Calculated properties

C5H3I2N in Fmm2; HSE06+D3; cell volume V 752.4 Å³; number of formula units Z 4
Zr2BN in Cmcm; r2SCAN+rVV10; unit-cell volume (16 atoms) 204.9 Å³